DFT results

BaPd2Si2 (#139) was studied in DFT-r2SCAN, where its unit-cell volume (Z = 2) equals 216.8 Å³.